Computed values

According to r2SCAN with spin–orbit coupling, holes in Mg2NF [I41/amd] has a highest power factor normalised by the relaxation time at 300 K of 24 ×10¹⁰ W/(m K² s), a highest power factor normalised by the relaxation time at 600 K of 44 ×10¹⁰ W/(m K² s) and a highest power factor normalised by the relaxation time at 900 K of 54 ×10¹⁰ W/(m K² s).
According to HSE06 with spin–orbit coupling, electron carriers in Ca3MgSe4 (calcium magnesium selenide) [P4/mmm] has a maximum S²σ/τ at 300 K for abs(S) ≥ 100 μV/K of 5.0 ×10¹⁰ W/(m K² s), a maximum S²σ/τ at 600 K for abs(S) ≥ 100 μV/K of 19 ×10¹⁰ W/(m K² s) and a maximum S²σ/τ at 900 K for abs(S) ≥ 100 μV/K of 44 ×10¹⁰ W/(m K² s).
At the HSE06 with spin–orbit coupling level, electron carriers in Hf3Ir5B2 (hafnium iridium boride) [P4/mbm] shows a highest power factor normalised by the relaxation time at 600 K of 0.0096 ×10¹⁰ W/(m K² s) and a highest power factor normalised by the relaxation time at 900 K of 0.22 ×10¹⁰ W/(m K² s).
At the r2SCAN with spin–orbit coupling level, electron carriers in Y3CuO6 (yttrium copper oxide) [P-1] (remark: The undoped crystal's own electrons and holes change the coefficient by 10 μV/K or more up to 10¹⁹ per cm³ at 900 K, and the second set's often at heavier doping and lower temperature too. Those values hang on the gap, and on giving electrons and holes the same relaxation time. r2SCAN usually makes a gap too narrow. HSE06 gives these bands a gap of 2.26 eV) shows a highest power factor normalised by the relaxation time at 300 K of 8.4 ×10¹⁰ W/(m K² s), a highest power factor normalised by the relaxation time at 600 K of 17 ×10¹⁰ W/(m K² s) and a highest power factor normalised by the relaxation time at 900 K of 20 ×10¹⁰ W/(m K² s).
At the r2SCAN with spin–orbit coupling level, electrons in HfTi2N4 [Cmcm] (remark: The undoped crystal's own electrons and holes change the coefficient by 10 μV/K or more up to 10²⁰ per cm³ at 300 K, up to 10²⁰ at 600 K and up to 10²¹ at 900 K, and the second set's often at heavier doping and lower temperature too. Those values, of which some even have their sign reversed, hang on the overlap, and on giving electrons and holes the same relaxation time. r2SCAN can close a real gap. HSE06 gives these bands no gap) shows a highest power factor normalised by the relaxation time at 300 K of 1.4 ×10¹⁰ W/(m K² s), a highest power factor normalised by the relaxation time at 600 K of 4.3 ×10¹⁰ W/(m K² s) and a highest power factor normalised by the relaxation time at 900 K of 7.9 ×10¹⁰ W/(m K² s).
At the r2SCAN with spin–orbit coupling level, electron carriers in Cs2PtC2 (cesium platinum carbide) [P-3m1] (remark: The undoped crystal's own electrons and holes change the coefficient by 10 μV/K or more up to 10¹⁸ per cm³ at 900 K, and the second set's often at heavier doping and lower temperature too. Those values hang on the gap, and on giving electrons and holes the same relaxation time. r2SCAN usually makes a gap too narrow. HSE06 gives these bands a gap of 1.53 eV) shows a maximum S²σ/τ at 300 K for abs(S) ≥ 100 μV/K of 4.8 ×10¹⁰ W/(m K² s).
At the HSE06 with spin–orbit coupling level, hole carriers in Sr2Al2O5 (strontium aluminum oxide) [Ima2] shows a highest power factor normalised by the relaxation time at 300 K of 7.9 ×10¹⁰ W/(m K² s), a highest power factor normalised by the relaxation time at 600 K of 15 ×10¹⁰ W/(m K² s) and a highest power factor normalised by the relaxation time at 900 K of 24 ×10¹⁰ W/(m K² s).
At the HSE06 hybrid DFT level, electron carriers in double perovskite ErNaCs2Cl6 shows a highest power factor normalised by the relaxation time at 300 K of 16 ×10¹⁰ W/(m K² s), a highest power factor normalised by the relaxation time at 600 K of 37 ×10¹⁰ W/(m K² s) and a highest power factor normalised by the relaxation time at 900 K of 49 ×10¹⁰ W/(m K² s).
At the HSE06 with spin–orbit coupling level, holes in BaSrMgTeO6 [F-43m] shows a highest power factor normalised by the relaxation time at 300 K of 32 ×10¹⁰ W/(m K² s), a highest power factor normalised by the relaxation time at 600 K of 57 ×10¹⁰ W/(m K² s) and a highest power factor normalised by the relaxation time at 900 K of 68 ×10¹⁰ W/(m K² s).
At the r2SCAN with spin–orbit coupling level, electron carriers in Rh5Sc2GeB2 [P4/mbm] (remark: The undoped crystal's own electrons and holes change the coefficient by 10 μV/K or more up to 10²¹ per cm³ at 300 K, up to 10²¹ at 600 K and up to 10²¹ at 900 K, and the second set's often at heavier doping and lower temperature too. Those values hang on the overlap, and on giving electrons and holes the same relaxation time. r2SCAN can close a real gap. HSE06 gives these bands no gap) shows a highest power factor normalised by the relaxation time at 300 K of 2.9 ×10¹⁰ W/(m K² s), a highest power factor normalised by the relaxation time at 600 K of 9.9 ×10¹⁰ W/(m K² s) and a highest power factor normalised by the relaxation time at 900 K of 20 ×10¹⁰ W/(m K² s).
According to HSE06 with spin–orbit coupling, electron carriers in monoclinic indium monoselenide has a highest power factor normalised by the relaxation time at 300 K of 20 ×10¹⁰ W/(m K² s), a highest power factor normalised by the relaxation time at 600 K of 63 ×10¹⁰ W/(m K² s) and a highest power factor normalised by the relaxation time at 900 K of 110 ×10¹⁰ W/(m K² s).
At the r2SCAN with spin–orbit coupling level, hole carriers in Sc6WO12 (scandium tungsten oxide) [R-3] shows a highest power factor normalised by the relaxation time at 300 K of 16 ×10¹⁰ W/(m K² s), a highest power factor normalised by the relaxation time at 600 K of 23 ×10¹⁰ W/(m K² s) and a highest power factor normalised by the relaxation time at 900 K of 26 ×10¹⁰ W/(m K² s).